Computed values

Within r²SCAN, Hg3S2Se [Cmc2_1, no. 36] is found to have a cell volume of 652.3 Å³ and a number of formula units Z of 4.

Hf2Mn3Ni [R-3m] was studied in r²SCAN, where its conventional cell volume (hexagonal axes, 18 atoms) equals 277.9 Å³.

(NH4P)(PNH2F2) [Pc] was studied in r²SCAN+D4, where its volume of the unit cell equals 263.3 Å³ and its number of formula units Z equals 2.

Y4Cu3AgSe8 [P3m1, no. 156] was studied in MACE-MPA-0 (machine-learned potential), where its cell volume V (16 atoms) equals 391.8 Å³.

AlNO4 [P21] was studied in MACE-MPA-0 (machine-learned potential), where its unit cell volume equals 140.1 Å³ and its number of formula units Z equals 2.

LiAg5F8 [C2, no. 5] was studied in r²SCAN, where its unit cell volume equals 370.4 Å³ and its number of formula units Z equals 2.

Within r²SCAN+rVV10, LiAg2VO4 [P-42c, no. 112] is found to have a unit cell volume of 205.0 Å³ and a number of atoms in the cell of 16.

Within r²SCAN, SrSn4Se4S [Immm] is found to have a cell volume of 551.6 Å³ and a number of atoms in the cell of 20.